In the lab, Ag2Se (P212121) shows a linear thermal expansion coefficient of 31.8 10⁻⁶/K (orthorhombic, 295 to 373 K, average over axes, X-ray diffraction), a heat capacity of 81.76 J/(mol K) (298 K) and a standard entropy of 150.3 J/(mol K) (298 K). We ran PET-OMAD-S (machine-learned potential) on β-Ag$_2$Se and found that its lowest q = 0 optical phonon frequency ν$_{opt}$ (minus sign if imaginary) is 30.39 cm-1, its isotropically averaged linear thermal expansion coefficient (TEC) at 300 K is 23.59 10⁻⁶/K, its thermodynamic Grüneisen parameter γ$_{th}$ at 300 K is 2.405, its heat capacity C$_p$ at 300 K is 76.86 J/(mol K) and its S_298.15 is 142.65 J/(mol K).